When AlGaP2 (P3m1, no. 156) is calculated with PET-OMat-S (machine-learned potential), the volume of the conventional unit cell (4 atoms) is 83.57 Å³. When LiI (P63/mmc) is calculated with r2SCAN+rVV10, the volume of the conventional unit cell is 105.6 Å³ and the number of atoms in the cell is 4. When Ti5Ru (P4/mmm) is calculated with DFT-PBEsol, the volume of the conventional unit cell (6 atoms) is 94.84 Å³. When Al7Au2Mg3 (R-3m, no. 166) is calculated with DFT (r2SCAN), the volume of the conventional unit cell (hexagonal axes) is 656.3 Å³ and the number of formula units Z is 3. We ran DFT (r2SCAN) on Cd4PbSe5 (R3m, no. 160) and found that its volume of the conventional unit cell (hexagonal axes, Z = 3) is 923.6 Å³ and its volume per atom is 30.79 Å³. When Y2CuGa3 (Pmm2) is calculated with DFT (r2SCAN), the volume of the conventional unit cell (Z = 1) is 118.8 Å³. When In3YGe4O14 (R-3m, no. 166) is calculated with DFT (r2SCAN), the volume of the conventional unit cell (hexagonal axes, Z = 3) is 706.3 Å³. We ran rVV10 on AgPdSc2 (P4/mmm, no. 123) and found that its volume of the conventional unit cell is 77.72 Å³ and its number of atoms in the cell is 4. When Ti2ZrHfO8 (P2, no. 3) is calculated with MACE-MPA-0 (machine-learned potential), the volume of the conventional unit cell is 158.2 Å³, the number of atoms in the cell is 12 and the volume per atom is 13.19 Å³. When La3Pd2Tl3 (P-62m) is calculated with r2SCAN+rVV10, the volume of the conventional unit cell is 211.7 Å³, the number of atoms in the cell is 8 and the volume per atom is 26.46 Å³. We ran MEAM (force field) on 3C-SiC (F-43m, no. 216) and found that its volume of the conventional unit cell (8 atoms) is 82.85 Å³ and its volume per atom is 10.36 Å³. When KHoSiS4 (P21) is calculated with DFT (r2SCAN), the volume of the conventional unit cell is 344.5 Å³ and the number of formula units Z is 2.